DFT results

Q: What does HSE06 with r2SCAN's spin-orbit shift give for a MgBr<sub>2</sub>/SnS<sub>2</sub> van der Waals heterostructure?
A: The calculated energy gap of SnS<sub>2</sub> is 2.46 eV and the calculated energy gap of MgBr<sub>2</sub> is 5.90 eV.

Q: What does HSE06 with r2SCAN's spin-orbit shift give for a SnS/GaSe van der Waals heterostructure?
A: The calculated energy gap of GaSe is 2.983 eV and the calculated energy gap of SnS is 2.126 eV.

Task: estimate the HSE06 with r2SCAN's spin-orbit shift result for a W<sub>0.5</sub>Mo<sub>0.5</sub>Se<sub>2</sub>/antimonene van der Waals heterostructure.
Answer: calculated energy gap of antimonene 1.47 eV and calculated energy gap of W0.5Mo0.5Se2 1.76 eV

Q: What does HSE06 with r2SCAN's spin-orbit shift give for a ZrSeS/W<sub>0.25</sub>Mo<sub>0.75</sub>Te<sub>2</sub> van der Waals heterostructure (remark: unreliable, as it has next to no gap)?
A: The calculated energy gap of W0.25Mo0.75Te2 is 1.33 eV and the calculated energy gap of ZrSeS is 1.38 eV.

Task: estimate the HSE06 with r2SCAN's spin-orbit shift result for a BiOCl/HfNI van der Waals heterostructure.
Answer: calculated energy gap of HfNI 1.37 eV and calculated energy gap of BiOCl 3.51 eV

Task: estimate the HSE06 with r2SCAN's spin-orbit shift result for a MgI<sub>2</sub>/arsenene van der Waals heterostructure.
Answer: calculated energy gap of arsenene 2.12 eV and calculated energy gap of MgI<sub>2</sub> 4.25 eV

Task: estimate the HSE06 with r2SCAN's spin-orbit shift result for a WSeS/WSSe van der Waals heterostructure.
Answer: calculated energy gap of WSSe 1.90 eV and calculated energy gap of WSeS 1.90 eV

Task: estimate the HSE06 with r2SCAN's spin-orbit shift result for an arsenene/MgAl<sub>2</sub>Se<sub>4</sub> van der Waals heterostructure.
Answer: calculated energy gap of MgAl<sub>2</sub>Se<sub>4</sub> 2.101 eV and calculated energy gap of arsenene 2.117 eV

Q: What does HSE06 with r2SCAN's spin-orbit shift give for a W<sub>0.5</sub>Mo<sub>0.5</sub>Se<sub>2</sub>/HfSSe van der Waals heterostructure?
A: The calculated energy gap of HfSSe is 1.41 eV and the calculated energy gap of W0.5Mo0.5Se2 is 1.76 eV.

Q: What does HSE06 with r2SCAN's spin-orbit shift give for a CdPSe<sub>3</sub>/PtTeSe van der Waals heterostructure?
A: The calculated energy gap of PtTeSe is 1.131 eV and the calculated energy gap of CdPSe<sub>3</sub> is 2.368 eV.

Task: estimate the HSE06 with r2SCAN's spin-orbit shift result for a SnSe<sub>2</sub>/W<sub>0.25</sub>Mo<sub>0.75</sub>Se<sub>2</sub> van der Waals heterostructure.
Answer: calculated energy gap of W0.25Mo0.75Se2 1.78 eV and calculated energy gap of SnSe<sub>2</sub> 1.45 eV

Task: estimate the HSE06 with r2SCAN's spin-orbit shift result for CH on BiClTe.
Answer: calculated energy gap of BiClTe 1.54 eV and calculated energy gap of CH 4.32 eV

Q: What does HSE06 with r2SCAN's spin-orbit shift give for a CH/BiITe van der Waals heterostructure?
A: The calculated energy gap of BiITe is 1.17 eV and the calculated energy gap of CH is 4.32 eV.

Q: What does HSE06 with r2SCAN's spin-orbit shift give for a W<sub>0.25</sub>Mo<sub>0.75</sub>S<sub>2</sub>/BiTeBr van der Waals heterostructure?
A: The calculated energy gap of BiTeBr is 1.41 eV and the calculated energy gap of W0.25Mo0.75S2 is 2.06 eV.

Q: What does HSE06 with r2SCAN's spin-orbit shift give for GeSe on WSe2?
A: The calculated energy gap of WSe<sub>2</sub> is 1.720 eV and the calculated energy gap of GeSe is 1.819 eV.

Task: estimate the HSE06 with r2SCAN's spin-orbit shift result for BiTeCl on GaS.
Answer: calculated energy gap of GaS 3.30 eV

Task: estimate the HSE06 with r2SCAN's spin-orbit shift result for a BiOCl/GaGeTe van der Waals heterostructure.
Answer: calculated energy gap of GaGeTe 1.58 eV and calculated energy gap of BiOCl 3.51 eV

Task: estimate the HSE06 with r2SCAN's spin-orbit shift result for a MoS<sub>2</sub>/MgPSe<sub>3</sub> van der Waals heterostructure.
Answer: calculated energy gap of MgPSe<sub>3</sub> 3.039 eV and calculated energy gap of MoS<sub>2</sub> 2.074 eV

Task: estimate the HSE06 with r2SCAN's spin-orbit shift result for BiTeBr on phosphorene (remark: unreliable, as it has next to no gap).
Answer: calculated energy gap of phosphorene 1.55 eV